DFT results

Formula & Symmetry & Theory & Remark & Result \\
\hline
NiPtSi & P4/nmm & r²SCAN & - & cell volume V (Z = 2) 75.84 Å³; volume per atom 12.64 Å³ \\
LaCdBiO & P4/nmm & PBE & - & cell volume V (8 atoms) 195.4 Å³ \\
ZrW & Fd-3m & LDA & - & cell volume V 281.3 Å³; number of formula units Z 8 \\
Mg2HfTiAg8 & Immm & GAM & - & cell volume V (24 atoms) 454.8 Å³ \\
Cs2SF4Cl2 & I4/m & AM05 & - & cell volume V (18 atoms) 516.5 Å³ \\
LiB3N6 & P31m & PBE & - & cell volume V 132.3 Å³; number of atoms in the cell 10; volume per atom 13.23 Å³ \\
Sc$_3$O$_4$F & Cmcm & r²SCAN & - & cell volume V (32 atoms) 433.3 Å³; volume per atom 13.54 Å³ \\
Ba$_2$VO$_4$ & I4/mmm & PET-OMat-S (machine-learned potential) & - & cell volume V 221.4 Å³; number of atoms in the cell 14 \\
Gd$_2$O$_3$ & C2/m & PBE & - & cell volume V 144.7 Å³; number of formula units Z 2 \\
VAu & P4/mmm & PBEsol & not the ground state; doubtful & cell volume V (2 atoms) 30.12 Å³ \\
HfV$_2$H$_4$ & I4$_1$/a & PBE & - & cell volume V (28 atoms) 229.7 Å³ \\
SrAg$_2$GeS$_4$ & I222 & r2SCAN+rVV10 & - & cell volume V 354.1 Å³; number of formula units Z 2; volume per atom 22.13 Å³ \\
NbW$_3$S$_8$ & Pmm2 & PBE+D3(BJ) & - & cell volume V (Z = 1) 211.5 Å³ \\
Na3Mg(CO3)(PO4) & P21/m & PBE0 & - & cell volume V (26 atoms) 302.4 Å³ \\
Lu$_2$SeO$_5$ & Aem2 & r2SCAN+D3(BJ) & - & cell volume V (Z = 8) 868.6 Å³; volume per atom 13.57 Å³ \\
MgZnTe$_2$ & P3m1 & LDA & - & cell volume V (12 atoms) 363.2 Å³ \\